First-principles data

Crystal & Symmetry & Functional & Bulk modulus [GPa] \\
\hline
CuGaSSe & I2$_1$2$_1$2$_1$, No. 24 & r2SCAN meta-GGA & 77 \\
GaSe$_8$Zr$_4$ & R$\bar{3}$m, No. 166 & r²SCAN+rVV10 & 29 \\
Zn2GeTe4 & I-4 & r2SCAN meta-GGA & 35 \\
CdCuGaS$_3$ & P$\bar{4}$, No. 81 & r²SCAN+rVV10 & 79 \\
Cr4ZnGaC2 & P-6m2 & r2SCAN meta-GGA & 135 \\
Al$_4$P$_4$SZn & P3m1, No. 156 & r2SCAN meta-GGA & 87 \\
Li2Ta2SeS3 & P3m1 & MACE-MPA-0 (machine-learned potential) & 67 \\
Mg3Ge3V2O12 & C2/c & r²SCAN+U & 100 \\
SrMnAl3 & Pm-3m & r2SCAN meta-GGA & 55 \\
As$_3$MgNi$_6$P & P$\bar{6}$m2, No. 187 & r2SCAN meta-GGA & 160 \\
Ca$_2$Cl$_6$Pb & P$\bar{3}$1m, No. 162 & HSE06+D3 & 15 \\
BeRu$_2$Ti & Fm$\bar{3}$m, No. 225 & r2SCAN meta-GGA & 221 \\
CuF$_6$InMg & P4$_2$nm, No. 102 & r2SCAN meta-GGA & 84 \\
CaPd$_2$Zn$_2$ & I4/mmm, No. 139 & r2SCAN meta-GGA & 89 \\
As$_4$Ba$_4$Ti & P$\bar{4}$3n, No. 218 & r²SCAN+rVV10 & 42 \\
Ga$_3$Mg$_3$Zn & C2/m, No. 12 & DFT (PBEsol) & 56 \\
Be$_3$Li$_4$Sb$_4$Zn & I$\bar{4}$2m, No. 121 & r2SCAN meta-GGA & 56 \\
NbTa$_4$ & I4/mmm, No. 139 & DFT (PBEsol) & 203 \\
Ca$_2$O$_{12}$Rb$_3$VW$_2$ & C2/c, No. 15 & r2SCAN meta-GGA & 38 \\
In$_3$N$_4$Sc & Pm$\bar{3}$m, No. 221 & DFT (PBEsol) & 186 \\
SrGe & Cmcm & r2SCAN meta-GGA & 42 \\
MoVAl6 & P4/mmm & HSE06 hybrid DFT & 143 \\
AuLi$_3$O$_3$ & P4$_2$/mnm, No. 136 & r2SCAN meta-GGA & 82 \\
BaMgAu2Si2 & P-3m1 & r2SCAN meta-GGA & 78 \\